| Compound | Symmetry | Method | Result |
|---|---|---|---|
| orthorhombic Ti₃Ga₅ | No. 47 | PET-MAD-S 1.6 (machine-learned potential) | volume of the unit cell 124.3 Å³; number of formula units Z 1 |
| Cs2TeI6 | Fm-3m | MACE-MPA-0+D3(BJ) (machine-learned potential) | unit cell volume (36 atoms) 1631 Å³ |
| triclinic C₃H₅NTe₂ | No. 2 | HSE06+D3 | volume of the conventional unit cell (Z = 2) 346.4 Å³ |
| orthorhombic HfP₂S₆ | No. 43 | r2SCAN | cell volume (Z = 8) 1996 Å³ |
| monoclinic W₂O₂ClF₅ | No. 12 | r²SCAN+rVV10 | cell volume V 276.8 Å³; number of atoms in the cell 20 |
| tetragonal RhCo₄Ga₅ | No. 123 | PBEsol | unit cell volume (Z = 1) 118.6 Å³ |
| monoclinic MgSiN₂ | No. 8 | PET-OMAD-S+D3(BJ) (machine-learned potential) | conventional cell volume (Z = 4) 168.0 Å³ |
| tetragonal AgVGe | No. 129 | optPBE-vdW | unit cell volume 100.9 Å³; number of formula units Z 2 |